DFT results

1. monoclinic CdGeS2 [Pm]: GGA-PBE volume of the conventional unit cell 84.24 Å³, number of atoms in the cell 4
2. double perovskite ReBa2LiO6: GGA-PBEsol volume of the conventional unit cell (Z = 4) 524.0 Å³
3. chalcopyrite lithium indium diselenide: HSE volume of the conventional unit cell 421.1 Å³, number of atoms in the cell 16
4. Zr3Nb2WN6 [Cmmm]: PET-OMat-S (machine-learned potential) volume of the conventional unit cell (Z = 2) 274.8 Å³, volume per atom 11.45 Å³